Computed values

formula	symmetry	method	result
SnMg7	P-6m2	DFT-PBEsol	conventional cell volume 179.4 Å³; number of atoms in the cell 8
YbZn11	I41/amd	DFT-r2SCAN	volume of the unit cell (48 atoms) 733.0 Å³
SnCoF4	P21/c	r²SCAN+U+rVV10	conventional cell volume (48 atoms) 663.4 Å³
Ir2ThGe2	I4/mmm	DFT-r2SCAN	unit cell volume (Z = 2) 181.9 Å³
LiCuGa2	Fm-3m	r²SCAN+rVV10	conventional cell volume 216.2 Å³; number of formula units Z 4; volume per atom 13.51 Å³
Ga2TeS	P2/m	HSE06+D3	volume of the unit cell (8 atoms) 212.9 Å³; volume per atom 26.62 Å³
Ba3Zn3In8	Immm	DFT-r2SCAN	unit-cell volume (28 atoms) 772.8 Å³
Nb2SrBaO6	P4/mmm	DFT-PBEsol	cell volume V 132.3 Å³; number of atoms in the cell 10
HZnOF	Pnma	AM05	unit cell volume (16 atoms) 151.0 Å³
Ru2NiZr3	P4/mmm	DFT-r2SCAN	unit-cell volume (Z = 1) 102.2 Å³
MgMnOS	Cm	CHGNet 0.3.0 (machine-learned potential)	cell volume V 114.6 Å³; number of atoms in the cell 8
mu-phase Ni7Ta6	-	r²SCAN+rVV10	unit-cell volume (hexagonal axes, Z = 3) 525.6 Å³
MgCoO3	Pnma	r²SCAN+U	unit cell volume 175.8 Å³; number of atoms in the cell 20
Y4N3F3	C2	DFT-PBE	cell volume V (Z = 2) 323.2 Å³; volume per atom 16.16 Å³
WYN3	P21/m	PET-OMAD-S (machine-learned potential)	cell volume 154.5 Å³; number of atoms in the cell 10; volume per atom 15.45 Å³
Bi2S2Te	R3m	rev-vdW-DF2	volume of the unit cell (hexagonal axes) 429.1 Å³; number of atoms in the cell 15